r²SCAN run on IrInLaO6 [P-31c] finished: volume of the conventional unit cell (18 atoms) = 256.9 Å³
r²SCAN run on Ga2Ca3As2S2 [R-3m] finished: cell volume V (hexagonal axes) = 1241 Å³, number of atoms in the cell = 54
r²SCAN run on TaTl3O4 [Imm2] finished: cell volume = 343.5 Å³, number of formula units Z = 2
MACE-MPA-0 (machine-learned potential) run on AlY4SiNO8 [P21/c] finished: volume of the conventional unit cell = 830.3 Å³, number of atoms in the cell = 60, volume per atom = 13.84 Å³
MACE-MPA-0 (machine-learned potential) run on LiNbO3-type magnesium titanate finished: unit cell volume (hexagonal axes) = 317.9 Å³, number of formula units Z = 6, volume per atom = 10.60 Å³
rVV10 run on GaCuLaSc [F-43m] finished: unit cell volume = 362.6 Å³, number of formula units Z = 4
r²SCAN run on Mo2WCoSi8 [Immm] finished: unit cell volume = 312.5 Å³, number of atoms in the cell = 24
rVV10 run on Cu2MnIn [Fm-3m] finished: conventional cell volume (16 atoms) = 241.0 Å³, volume per atom = 15.06 Å³
HSE run on GaZr4Si [I422] finished: cell volume V (12 atoms) = 237.9 Å³
WC run on Ga2Ru [Fddd] finished: unit cell volume (24 atoms) = 338.0 Å³
r²SCAN run on Fe2YSi3 [P-3m1] finished: unit cell volume (Z = 1) = 86.64 Å³, volume per atom = 14.44 Å³
r²SCAN0 run on CsPO3 (cesium metaphosphate) [C2221] finished: cell volume (20 atoms) = 382.4 Å³
r²SCAN run on Pd2BaSi [R-3m] finished: unit cell volume (hexagonal axes, 12 atoms) = 271.8 Å³, volume per atom = 22.65 Å³
r²SCAN run on Bi2IrMg8 [C2/m] finished: volume of the unit cell (Z = 2) = 500.5 Å³, volume per atom = 22.75 Å³
r²SCAN run on marshite (copper(I) iodide) finished: unit cell volume (8 atoms) = 218.2 Å³
HSE run on NaCs2I [R-3m] finished: unit cell volume (hexagonal axes, Z = 3) = 853.4 Å³
GGA-PBEsol run on CuZnAg4La8Mg2 [P2/m] finished: conventional cell volume = 424.7 Å³, number of atoms in the cell = 16
GGA-PBEsol run on PtYGe2 [Immm] finished: cell volume (32 atoms) = 605.8 Å³
GGA-PBEsol run on Nb4LiO5F [P4/mmm] finished: cell volume V = 139.1 Å³, number of atoms in the cell = 11, volume per atom = 12.65 Å³
GFN1-xTB (tight binding) run on MoTiW2Se8 [Pmm2] (remark: doubtful: it relaxed to a cell whose proportions differ from the given one's by over 8%) finished: unit-cell volume (12 atoms) = 227.8 Å³
r²SCAN run on YMnGa [Pnma] finished: volume of the unit cell (12 atoms) = 246.5 Å³, volume per atom = 20.54 Å³
r²SCAN+D4 run on GaSe3S3Br3 [P-1] finished: conventional cell volume (20 atoms) = 609.6 Å³, volume per atom = 30.48 Å³
r²SCAN run on Ga2AgLiS4 [I-4] finished: conventional cell volume (Z = 2) = 332.6 Å³
rigid-ion Morse (force field) run on ZnO [P63mc] finished: volume of the unit cell = 233.1 Å³, number of formula units Z = 10
SevenNet-l3i5 (machine-learned potential) run on rhombohedral lanthanum gallate finished: cell volume (hexagonal axes, Z = 6) = 364.9 Å³
r²SCAN run on AuNa3O [Pm-3m] finished: unit-cell volume (5 atoms) = 93.60 Å³
GGA-PBEsol run on HgTl2Se2 [Pbam] finished: unit cell volume = 291.3 Å³, number of atoms in the cell = 10
r²SCAN+D3(BJ)-ATM run on TaZrLaO6 [P-31c] finished: cell volume (18 atoms) = 257.9 Å³, volume per atom = 14.33 Å³
r²SCAN run on LiInF4 [Pbcn] finished: unit cell volume = 276.7 Å³, number of atoms in the cell = 24, volume per atom = 11.53 Å³
GGA-PBE run on SnHfScKO6 [Pm] finished: unit cell volume = 142.1 Å³, number of atoms in the cell = 10
LDA run on Al2NP [R3m] finished: cell volume (hexagonal axes, Z = 3) = 175.1 Å³
PET-OMAD-S (machine-learned potential) run on ordered In0.2Al0.8Sb [I-4] finished: cell volume = 601.5 Å³, number of atoms in the cell = 20